Computed values

Crystal, Symmetry, System, Theory, Remark, Result
CrFeGaC, #164, -, DFT-r2SCAN, -, Vzz(Ga) -11.9 ×10²¹ V/m²; EFG asymmetry parameter η at the Ga site 0.00; magnitude of the Ga quadrupole coupling constant 49.1 MHz; position of the highest-frequency peak in the gallium NQR spectrum 24.5 MHz
KNaI2, #166, -, DFT-HSE06, -, calculated E_gap 4.85 eV
SrEuAg2Sb2, P-3m1, -, r2SCAN+rVV10, -, E_f -0.86 eV/atom
SrCu2SiAs, #107, -, PET-OMAD-S (machine-learned potential), -, bulk modulus B0 82 GPa
Ta3Al, P4/mmm, -, DFT (LDA), doubtful, mean Fermi speed 3.549 10⁵ m/s
YbRe2, P63/mmc, -, DFT-r2SCAN, -, bulk resistivity times mean free path along the axis where the product is largest 13.9 ×10⁻¹⁶ Ω m²
MoTeSe/GeSe vdW heterojunction, -, -, r2SCAN+rVV10, -, E_bind 19.94 meV/Å²; d_interlayer 3.32 Å; interfacial dipole step ΔV 0.032 eV
Ba8RhPt2In, #10, -, DFT-r2SCAN, -, C_abs/V of a small sphere in water (400–700 nm) 34 μm²/μm³; C_abs/V of a small sphere in water (700–1350 nm) 7.7 μm²/μm³
HfAuAl, #187, -, DFT (LDA), doubtful: it includes the strain energy of another functional's geometry, structural energy difference relative to the F-43m form -34.21 meV atom⁻¹
Al5S8, #216, "(001)-oriented surface, 4.9 Å film", DFT-PBEsol, -, E_surf 0.21 J m⁻²
Ba2AgO2Br, #166, -, DFT-r2SCAN, -, calculated E_gap 3.04 eV
Eu2Tc2O7 pyrochlore, -, -, DFT-r2SCAN, -, magnetization 1.26 T; spin polarization P at the Fermi energy 100 %
CsVN2, #71, -, DFT-r2SCAN, -, volume 22.9 Å³/atom
TlFeB2O6, #148, on the lattice of InFeB2O6, DFT-PBEsol, without LO-TO splitting, highest optical phonon frequency at Γ 1238 cm-1
Te2O3F2, #2, "Al on the Te site (Al_Te), site 2i at 0.12 0.4 0.22", DFT-HSE06, further charges may be stable, trap level Et − Ev (0/−) 1.09 eV; trap depth Ec − Et (0/−) 3.57 eV
Cs2UO4, I4/mmm, "(100) surface, 10.9 Å film", DFT-HSE06, -, mean nearest-neighbor separation 2.311 Å; film thickness measured between the outermost atomic centers 8.935 Å; minimum atomic pair distance r_min 1.843 Å